DFT results

LaYCo2Sn2C in Cm, no. 8 by r²SCAN => partial DOS of La 5d states at EF per eV and La atom 0.54, partial DOS of La 4f states at EF per eV and La atom 0.070, partial DOS of Y 4d states at EF per eV and Y atom 0.52, partial DOS of Co 3d states at EF per eV and Co atom 0.82, partial DOS of Sn 5s states at EF per eV and Sn atom 0.019, partial DOS of Sn 5p states at EF per eV and Sn atom 0.29
CuIn0.75B0.25S2 in I-42d, no. 122, random-alloy phase by HSE06 => theoretical energy gap 1.60 eV
Cd4TeSe3 in Pmm2 by r2SCAN and r2SCAN+rVV10 (remark: signs depend on the cell's orientation) => r42^ion 0.74 pm/V, r51^ion -0.67 pm/V, r23^ion 0.60 pm/V, r13^ion -0.61 pm/V, r33^ion 0.01 pm/V
KNa2InCl4 in P2/m, no. 10 by r2SCAN+rVV10 => V/N 26.0 Å³/atom
dititanium nitride in P-3m1, no. 164, on the lattice of Hf2N by HSE06 (remark: without LO-TO splitting) => top zone-centre optical mode 439 1/cm
V4W3Fe in P4/mmm, no. 123 by r²SCAN => heat of formation -0.07 eV/atom
Ba2SnPbO6 in C2/m, +1% uniaxial strain along [100] by MACE-MPA-0 (machine-learned potential) => lowest optical phonon frequency at Γ (imaginary shown as negative) 30.09 1/cm
stibnite antimony trisulfide, hole transport by HSE06 with spin–orbit coupling => Seebeck coefficient α for a doping density of 1e+18/cm³ at 600 K 636 μV/K, Seebeck coefficient α for a doping density of 1e+19/cm³ at 600 K 440 μV/K, Seebeck coefficient α for a doping density of 1e+20/cm³ at 600 K 260 μV/K, Seebeck coefficient α for a doping density of 1e+21/cm³ at 600 K 117 μV/K
Ti2PdAl8 in P4/mmm by r²SCAN => partial DOS of Ti 3d states at EF per eV and Ti atom 1.46, partial DOS of Pd 4d states at EF per eV and Pd atom 0.13, partial DOS of Al 3p states at EF per eV and Al atom 0.22
MoP2O7 in C2/c, no. 15 by r2SCAN+U => electron mass 17° off the [10−1] direction 8.0 m_0, effective mass of electrons along the crystallographic b axis 12 m_0, electron effective mass along [101] 20 m_0
FeIn2PuO8 in Cmmm by r2SCAN+U => electric field gradient (EFG) Vzz at iron nuclei -11.1 ×10²¹ V/m², EFG asymmetry parameter η at the Fe site 0.33, electric field gradient (EFG) Vzz at indium nuclei 10.3 ×10²¹ V/m², EFG asymmetry parameter η at the In site 0.43, absolute value of eQV_zz/h at the indium nucleus 193 MHz, position of the highest-frequency peak in the indium NQR spectrum 31.7 MHz
Pm-3m KNiF3(110) on F-43m GaAs(110), fit 2 by r2SCAN+rVV10 => interfacial work of separation 0.822 J m⁻², smallest cross-interface atomic separation 2.05 angstrom, dipole potential step across the interface -0.734 eV